DFT results

| compound | symmetry | theory | electron affinity (EA) of a single layer [eV] | overall nucleus-to-nucleus thickness of the 2D sheet [Å] | interlayer spacing in the crystal [Å] | minimum interlayer atom–atom distance [Å] |
|---|---|---|---|---|---|---|
| LaPb6O7Br | Cmcm, No. 63 | r²SCAN+rVV10 | 1.94 | 7.49 | 7.99 | 3.80 |